First-principles data

compound, symmetry, method, remark, result
Mn5Pt, Cmmm, PBEsol+SOC, doubtful, magnetic moment 0.4 μB per atom
Mn2RhAu, "Pmmm, no. 47", r2SCAN+SOC, -, magnetic anisotropy constant 1.34 MJ/m³; magnetic anisotropy energy 0.25 meV per magnetic atom
α-samarium(III) sulfide, -, r2SCAN meta-GGA, -, bulk modulus 83 GPa
MgZnSSe, "Pm, no. 6", HSEsol, -, energy of mixing from Zn2SSe and Mg2SSe in the Pmn21 structure 13.64 meV/atom